Simulation summary

MgHgSn2P4 in I-4
functional: an optimally tuned hybrid (PBE-based, with a spin-orbit correction)
theoretical smallest vertical gap minus fundamental gap at the optimally tuned hybrid level: 0.00 eV